Simulation summary

Calculations on C₁₂H₁₃FO₄ in P2₁ with r2SCAN+rVV10 yield a volume of the conventional unit cell of 537.6 Å³, a number of atoms in the cell of 60 and a volume per atom of 8.960 Å³.

Calculations on Na₄Cl₃Br in I4/mmm with MACE-MPA-0+D3(BJ) (machine-learned potential) yield a volume of the conventional unit cell of 365.3 Å³ and a number of formula units Z of 2.

With DFT (r2SCAN), we obtain for VFeRh₄Zn₂ in P4/mmm a unit cell volume (Z = 1) of 106.4 Å³ and a volume per atom of 13.30 Å³.

Calculations on PdTi₂S₆ in P1̄ with r2SCAN+rVV10 yield a unit-cell volume (9 atoms) of 173.9 Å³.

Calculations on PbO in P6₃mc with r2SCAN+rVV10 yield a cell volume V of 167.4 Å³ and a number of formula units Z of 4.

With DFT (PBE), we obtain for ScAlSi₂O₇ in C2 a unit cell volume of 236.1 Å³, a number of formula units Z of 2 and a volume per atom of 10.73 Å³.

With DFT (r2SCAN), we obtain for Ca₂Ti₂SnO₈ in C2/m a unit cell volume (26 atoms) of 335.1 Å³.

With r2SCAN+rVV10, we obtain for MgAl₂F₈ in C222 a unit cell volume (Z = 2) of 294.1 Å³.